Computed values

ZrTa2Tc3 in P4/mmm by r2SCAN => intraband plasma frequency 5.47 eV, root-mean-square Fermi velocity 6.42 ×10⁵ m/s, ρ·λ 12.3 ×10⁻¹⁶ Ω m², lowest free-carrier plasma energy 4.66 eV, max. plasma freq. 5.83 eV, ρλ product along the best axis 11.2 ×10⁻¹⁶ Ω m²
AgCd2GaS4 in Pmn2_1, No. 31 by r2SCAN => low-frequency dielectric constant 9